## Ti₄PN₂S (P6̄m2, no. 187)
MACE-MPA-0 (machine-learned potential) results
volume of the conventional unit cell (8 atoms): 97.20 Å³
volume per atom: 12.15 Å³

## Al₂CrMnO₄Cl₄ (Fmm2, no. 42)
r²SCAN+rVV10 results
volume of the conventional unit cell (Z = 4): 735.9 Å³
volume per atom: 15.33 Å³

## Nb2ZrC (P63/mmc)
PBEsol results
volume of the conventional unit cell (Z = 2): 127.7 Å³

## K2CuGa3Se6 (C2/c)
HSE06+D3 results
volume of the conventional unit cell: 2405 Å³
number of formula units Z: 8

## titanium sulfide (Ti₂S) (P6₃/mmc, no. 194)
MACE-MPA-0 (machine-learned potential) results
volume of the conventional unit cell: 96.83 Å³
number of atoms in the cell: 6
volume per atom: 16.14 Å³

## thallium gallium fluoride (TlGaF₆) (R3̄, no. 148)
SevenNet-0 (machine-learned potential) results
volume of the conventional unit cell (hexagonal axes, 24 atoms): 353.5 Å³
volume per atom: 14.73 Å³

## intermetallic Ru₃Ta₃Ni₂ (P4mm, no. 99)
r2SCAN results
volume of the conventional unit cell: 115.9 Å³
number of atoms in the cell: 8

## CrCaAs₂O₇ (P2₁/c, no. 14)
r²SCAN+U results
volume of the conventional unit cell (44 atoms): 591.4 Å³

## titanium platinum silicide (TiPtSi) (Pnma, no. 62)
PBEsol results
volume of the conventional unit cell: 174.5 Å³
number of formula units Z: 4
volume per atom: 14.54 Å³

## Cs3TcO4 (I-42m)
r2SCAN results
volume of the conventional unit cell (16 atoms): 386.5 Å³

## Na6CTe (P-6m2)
PET-OMat-S (machine-learned potential) results
volume of the conventional unit cell (8 atoms): 208.0 Å³

## scandium bismuthide (Fm3̄m, no. 225)
PBEsol results
volume of the conventional unit cell (8 atoms): 209.4 Å³
volume per atom: 26.17 Å³

## intermetallic Na₄CaBi₂ (I4̄2d, no. 122)
HSE06+D3 results
volume of the conventional unit cell (Z = 4): 787.9 Å³
volume per atom: 28.14 Å³

## Na₂Mn(SeO₄)₂·2H₂O (P2₁/c, no. 14)
r²SCAN+U results
volume of the conventional unit cell: 426.7 Å³
number of formula units Z: 2
volume per atom: 11.23 Å³

## potassium thallium niobium oxide (K₂TlNbO₄) (I4̄2m, no. 121)
SevenNet-l3i5 (machine-learned potential) results
volume of the conventional unit cell: 338.0 Å³
number of atoms in the cell: 16

## AsBNP (P3m1, no. 156)
PET-OMat-S (machine-learned potential) results
volume of the conventional unit cell: 57.14 Å³
number of formula units Z: 1
volume per atom: 14.29 Å³